Computed values

According to r2SCAN + spin-orbit coupling, V6FeRu (space group Cmmm, no. 65) has a magneto-crystalline anisotropy energy density K_MCA of 0.0076 MJ/m³ and a MAE of 0.0049 meV per magnetic atom.
At the r2SCAN + spin-orbit coupling level, Mn3Fe (space group I4/mmm, no. 139) shows a magneto-crystalline anisotropy energy density K_MCA of -1.46 MJ/m³, a MAE of -0.12 meV per magnetic atom and a spin magnetization of 1.20 T.
At the r2SCAN + spin-orbit coupling level, TiNi9Zn2 (space group P4/mmm) shows a magneto-crystalline anisotropy energy density K_MCA of 0.084 MJ/m³, a MAE of 0.0087 meV per magnetic atom, a μ₀H_a of 0.83 T, a magnetic hardness parameter κ of 1.28, a theoretical (BH)_max of 13 kJ/m³ and a spin magnetization of 0.25 T.
At the r2SCAN + spin-orbit coupling level, Hf3MnCo2 (space group P4/mmm) shows a magneto-crystalline anisotropy energy density K_MCA of 0.26 MJ/m³, a MAE of 0.076 meV per magnetic atom and a spin magnetization of 0.16 T.
At the r2SCAN + spin-orbit coupling level, ZrNi12 (space group I4/mmm, no. 139) shows a magneto-crystalline anisotropy energy density K_MCA of -0.74 MJ/m³, a MAE of -0.057 meV per magnetic atom and a spin magnetization of 0.47 T.
At the r2SCAN + spin-orbit coupling level, YCr2Si2 (space group I4/mmm, no. 139) shows a magneto-crystalline anisotropy energy density K_MCA of 0.14 MJ/m³ and a MAE of 0.037 meV per magnetic atom.
According to r2SCAN + spin-orbit coupling, FeO(SO4) (space group C2/c, no. 15) has a magneto-crystalline anisotropy energy density K_MCA of 0.72 MJ/m³ and a MAE of 0.37 meV per magnetic atom.
At the r2SCAN + spin-orbit coupling level, C12H14MnN4O14 (space group P-1) shows a magneto-crystalline anisotropy energy density K_MCA of 0.026 MJ/m³, a MAE of 0.067 meV per magnetic atom and a spin magnetization of 0.14 T.
At the r2SCAN + spin-orbit coupling level, Ti2CoIn (space group P4/mmm) shows a magneto-crystalline anisotropy energy density K_MCA of -0.52 MJ/m³ and a MAE of -0.21 meV per magnetic atom.
At the r2SCAN + spin-orbit coupling level, CrPd3 (space group I4/mmm, no. 139) shows a magneto-crystalline anisotropy energy density K_MCA of 0.65 MJ/m³ and a MAE of 0.24 meV per magnetic atom.
At the r2SCAN + spin-orbit coupling level, dimanganese nitride (space group C2/m, no. 12) shows a magneto-crystalline anisotropy energy density K_MCA of 0.45 MJ/m³ and a MAE of 0.046 meV per magnetic atom.
According to r2SCAN + spin-orbit coupling, WCrCoIr (space group Pmmm, no. 47) has a magneto-crystalline anisotropy energy density K_MCA of 8.30 MJ/m³, a MAE of 1.4 meV per magnetic atom, a μ₀H_a of 99 T, a magnetic hardness parameter κ of 15.33 and a spin magnetization of 0.21 T.
At the r2SCAN + spin-orbit coupling level, Fe7Co2 (space group P-3m1, no. 164) shows a magneto-crystalline anisotropy energy density K_MCA of 0.25 MJ/m³, a MAE of 0.018 meV per magnetic atom, a μ₀H_a of 0.25 T, a magnetic hardness parameter κ of 0.22, a theoretical (BH)_max of 445 kJ/m³ and a spin magnetization of 2.49 T.
According to r2SCAN + spin-orbit coupling, CrRh2Pd (space group R-3m, no. 166) has a magneto-crystalline anisotropy energy density K_MCA of 0.10 MJ/m³ and a MAE of 0.034 meV per magnetic atom.
At the r2SCAN + spin-orbit coupling level, ScFePd6 (space group P4/mmm, no. 123) shows a magneto-crystalline anisotropy energy density K_MCA of -0.25 MJ/m³, a MAE of -0.19 meV per magnetic atom and a spin magnetization of 0.43 T.
At the r2SCAN + spin-orbit coupling level, WCr3Ir4 (space group I4/mmm, no. 139) shows a magneto-crystalline anisotropy energy density K_MCA of -9.02 MJ/m³ and a MAE of -2.1 meV per magnetic atom.